{"compound": "monoclinic Rb2Mo2O5(C2O4)2·2H2O", "space_group": "P21/c, No. 14", "method": "r²SCAN+rVV10", "energy above the convex hull [meV/atom]": 45, "atomization energy per atom [eV atom⁻¹]": 5.17, "ρ [g/cm^3]": 3.06}
{"compound": "C10H8Au2Br6N2", "space_group": "C2/c", "method": "r²SCAN+rVV10", "energy above the convex hull [meV/atom]": 220, "atomization energy per atom [eV atom⁻¹]": 4.43, "ρ [g/cm^3]": 3.92, "formation energy with SOC [eV atom⁻¹]": -0.081}
{"compound": "monoclinic Hf1 Li3 Se6 V2", "space_group": "C2/m, No. 12", "method": "DFT-r2SCAN", "energy above the convex hull [meV/atom]": 1, "atomization energy per atom [eV atom⁻¹]": 4.30, "ρ [g/cm^3]": 5.53, "formation energy with SOC [eV atom⁻¹]": -1.334}
{"compound": "rhombohedral Hg3 In2 S6", "space_group": "R3, No. 146", "method": "r²SCAN+rVV10", "energy above the convex hull [meV/atom]": 66, "atomization energy per atom [eV atom⁻¹]": 2.80, "ρ [g/cm^3]": 6.01, "formation energy with SOC [eV atom⁻¹]": -0.444}
{"compound": "C12H12FN5O3", "space_group": "P-1", "method": "r²SCAN+rVV10", "energy above the convex hull [meV/atom]": 193, "atomization energy per atom [eV atom⁻¹]": 5.00, "ρ [g/cm^3]": 1.63}
{"compound": "triclinic Cl1 Co1 F2", "space_group": "P-1, No. 2", "method": "r²SCAN+U+rVV10", "energy above the convex hull [meV/atom]": 83, "ρ [g/cm^3]": 3.39}
{"compound": "rhombohedral Cl6 Mg1 Mn1 Na2", "space_group": "R3, No. 146", "method": "r²SCAN+U", "energy above the convex hull [meV/atom]": 27, "ρ [g/cm^3]": 2.48}
{"compound": "C10H12Br4N2Pb", "space_group": "C2/m", "method": "r²SCAN+rVV10", "energy above the convex hull [meV/atom]": 160, "atomization energy per atom [eV atom⁻¹]": 4.51, "ρ [g/cm^3]": 3.00, "formation energy with SOC [eV atom⁻¹]": -0.232}
{"compound": "monoclinic C18H18O", "space_group": "P21, No. 4", "method": "r²SCAN+rVV10", "energy above the convex hull [meV/atom]": 154, "atomization energy per atom [eV atom⁻¹]": 5.04, "ρ [g/cm^3]": 1.24}
{"compound": "KSrCrO4", "space_group": "Pnma", "method": "r²SCAN+U", "energy above the convex hull [meV/atom]": 6, "ρ [g/cm^3]": 3.79}
{"compound": "Cs2PaI4Cl2", "space_group": "C2/m", "method": "r²SCAN+rVV10", "energy above the convex hull [meV/atom]": 11, "atomization energy per atom [eV atom⁻¹]": 3.68, "ρ [g/cm^3]": 4.75, "formation energy with SOC [eV atom⁻¹]": -1.801}
{"compound": "rhombohedral S8 Sc3 Tl3 U1", "space_group": "R-3m, No. 166", "method": "r²SCAN+rVV10", "energy above the convex hull [meV/atom]": 28, "atomization energy per atom [eV atom⁻¹]": 4.97, "ρ [g/cm^3]": 5.51, "formation energy with SOC [eV atom⁻¹]": -1.587}